Calculated properties

1. Zn2GeTe4 [I-42m]: rev-vdW-DF2 cell volume V (14 atoms) 440.4 Å³, volume per atom 31.46 Å³
2. tetragonal CrF6LiMn [P42nm]: PBE+U unit-cell volume 217.8 Å³, number of atoms in the cell 18
3. RuCoPd2Si8 [R-3m]: GGA-PBEsol volume of the conventional unit cell (hexagonal axes, Z = 3) 532.1 Å³
4. orthorhombic La4SbSiTe2 [Imma]: GGA-PBEsol unit cell volume (32 atoms) 1024 Å³, volume per atom 32.01 Å³
5. orthorhombic Hf3In2Ir2PdZn [Amm2]: r²SCAN unit-cell volume 323.3 Å³, number of formula units Z 2
6. Ba2Ag3Zn4In [P-4m2]: r²SCAN unit cell volume (Z = 1) 238.2 Å³
7. rhombohedral CuLaSe2 [R-3m]: r²SCAN unit cell volume (hexagonal axes, Z = 3) 402.0 Å³, volume per atom 33.50 Å³
8. trigonal Ga6RhY2 [P-3m1]: r²SCAN volume of the unit cell 164.1 Å³, number of formula units Z 1
9. monoclinic Ta7W [P2/m]: PW91 volume of the conventional unit cell 143.8 Å³, number of formula units Z 1
10. cubic F3Sb [Fm-3m]: WC unit cell volume 177.9 Å³, number of formula units Z 4, volume per atom 11.12 Å³
11. LaScO3 [P3m1]: WC conventional cell volume (Z = 1) 67.86 Å³, volume per atom 13.57 Å³
12. orthorhombic Ge4Hf4Ta2TiZr [Pmm2]: MACE-MPA-0 (machine-learned potential) conventional cell volume 222.1 Å³, number of formula units Z 1, volume per atom 18.51 Å³
13. cubic BLaRh3 [Pm-3m]: GGA-PBEsol volume of the conventional unit cell (Z = 1) 75.33 Å³, volume per atom 15.07 Å³
14. tetragonal PdPt2Rh [P4/mmm]: GGA-PBE unit cell volume 60.52 Å³, number of atoms in the cell 4
15. orthorhombic As2Ge [Pbam]: vdW-DF-cx unit cell volume 555.6 Å³, number of formula units Z 8
16. orthorhombic AlGaTaTi [Pmmm]: rMS-RPBEl unit-cell volume (Z = 1) 64.34 Å³
17. Ti3Pd3Si2P [P-62m]: r²SCAN unit cell volume (9 atoms) 131.9 Å³
18. trigonal S4Te2Zr3 [P3m1]: r²SCAN unit-cell volume 241.4 Å³, number of atoms in the cell 9
19. Cu2GeSiO6 [R3]: GGA-PBEsol unit cell volume (hexagonal axes) 280.1 Å³, number of formula units Z 3
20. monoclinic Br6NpPd [C2/m]: r2SCAN+rVV10 cell volume V 499.8 Å³, number of formula units Z 2
21. monoclinic AsCsF4 [C2]: r2SCAN+rVV10 unit cell volume (12 atoms) 244.7 Å³
22. NiZrSnO6 [P21/c]: r2SCAN+U+rVV10 cell volume (Z = 8) 823.0 Å³
23. tetragonal In3Zr [I4/mmm]: GGA-PBEsol volume of the unit cell 174.2 Å³, number of formula units Z 2
24. rhombohedral CdHgSe2 [R3m]: revPBE+D3 cell volume (hexagonal axes) 352.2 Å³, number of atoms in the cell 12, volume per atom 29.35 Å³